NpPbBr<sub>6</sub> (C2/m) by r2SCAN+rVV10 → NN Np–Br separation 2.75 angstrom, NN Pb–Br separation 3.00 angstrom
PbSrNa<sub>2</sub>F<sub>6</sub> (R3) by DFT-r2SCAN → NN Na–F separation 2.22 angstrom, NN Pb–F separation 2.43 angstrom, NN Sr–F separation 2.43 angstrom
Ti<sub>4</sub>Sr<sub>4</sub>O<sub>11</sub> (Amm2) by r2SCAN+U → NN Ti–O separation 1.90 angstrom, NN Sr–O separation 2.64 angstrom
GdCa<sub>2</sub>SbO<sub>6</sub> (Pc) by DFT-r2SCAN → NN Sb–O separation 1.98 angstrom, NN Ca–O separation 2.25 angstrom, NN Gd–O separation 2.28 angstrom
Ag2NiCl4 (Cmmm) by r2SCAN+U → NN Ni–Cl separation 2.43 angstrom, NN Ag–Cl separation 2.75 angstrom
Rh<sub>5</sub>Dy<sub>8</sub>C<sub>12</sub> (C2/m) by DFT-r2SCAN → nearest-neighbour C–C distance 1.29 angstrom, NN Rh–C separation 1.95 angstrom, NN Dy–C separation 2.34 angstrom
GaPd<sub>2</sub>Sr<sub>2</sub> (Immm) by DFT-r2SCAN → NN Pd–Ga separation 2.58 angstrom, NN Sr–Pd separation 3.22 angstrom
Ru<sub>10</sub>Nb<sub>3</sub>Zr<sub>3</sub>B<sub>4</sub> (Amm2) by DFT-r2SCAN → NN Ru–B separation 2.21 angstrom, NN Nb–Ru separation 2.65 angstrom, NN Nb–B separation 2.68 angstrom, NN Zr–B separation 2.71 angstrom